Computed values

r2SCAN with HSE06 band edges run on K2HfH6 [P-62m, hexagonal], V_H, on the 3g position, fractional coordinates 0.69, 0, 0.5 finished: zero phonon line (hole capture at charge 0) = 2.81 eV, relaxation energy (hole capture at charge 0) = 0.55 eV, mean phonon energy (hole capture at charge 0) = 119 meV, classical barrier to nonradiative capture (hole capture at charge 0) = 2.33 eV, emission peak if radiative (hole capture at charge 0) = 2.26 eV, emission width at 300 K (hole capture at charge 0) = 0.61 eV
r2SCAN with HSE06 band edges run on chalcopyrite Ga0.5Al0.5As, vanadium dopant on a Ga site finished: zero phonon line (hole capture at charge -1) = 1.67 eV, relaxation energy (hole capture at charge -1) = 0.12 eV, mean phonon energy (hole capture at charge -1) = 28 meV, lower bound on the Huang Rhys factor (hole capture at charge -1) = 4.1, classical barrier to nonradiative capture (hole capture at charge -1) = 5.22 eV, emission peak if radiative (hole capture at charge -1) = 1.55 eV
r2SCAN+rVV10 with HSE06 band edges run on Cs2LiScCl6 [R-3m, rhombohedral], Li_i (remark: further charges may be stable) finished: zero phonon line (hole capture at charge 0) = 4.03 eV, relaxation energy (hole capture at charge 0) = 0.81 eV, mean phonon energy (hole capture at charge 0) = 36 meV, lower bound on the Huang Rhys factor (hole capture at charge 0) = 22.7, classical barrier to nonradiative capture (hole capture at charge 0) = 3.19 eV, emission peak if radiative (hole capture at charge 0) = 3.22 eV
r2SCAN with HSE06 band edges run on gamma-magnesium orthosilicate, Mg_i (remark: further charges may be stable) finished: zero phonon line (hole capture at charge +1) = 5.02 eV, relaxation energy (hole capture at charge +1) = 2.53 eV, mean phonon energy (hole capture at charge +1) = 72 meV, lower bound on the Huang Rhys factor (hole capture at charge +1) = 35.3, classical barrier to nonradiative capture (hole capture at charge +1) = 0.61 eV, emission peak if radiative (hole capture at charge +1) = 2.48 eV